First-principles data

Li2HfN2 (P-3m1) by ensemble Monte Carlo (on r2SCAN's valleys corrected by HSE06) -> electron mobility parallel to the electric field (Monte Carlo) 68 cm2/V·s, average carrier energy for electrons under a 100 kV/cm applied field 0.045 eV, transient electron drift velocity averaged over the initial 50 nm at 100 kV/cm 0.49 10⁷ cm/s, drift velocity of electrons in an electric field of 100 kV/cm 0.51 10⁷ cm/s